[r2SCAN+U] rhombohedral MoFe3O6 (space group R-3): lead of parallel spins over the best other order = -266 meV per magnetic atom
[r2SCAN+U] monoclinic VNi2O4F (space group P2_1/c): lead of parallel spins over the best other order = -9 meV per magnetic atom
[r2SCAN+U] monoclinic FePO4 (space group C2): lead of parallel spins over the best other order = -8 meV per magnetic atom
[r2SCAN+U] orthorhombic Fe4BiSbO9 (space group Pmc2_1): lead of parallel spins over the best other order = -188 meV per magnetic atom